Computed values

compound & symmetry & functional & unit cell volume (24 atoms) [Å³] \\
\hline
lithium perchlorate & Pnma, #62 & DFT-PBEsol & 288.5 \\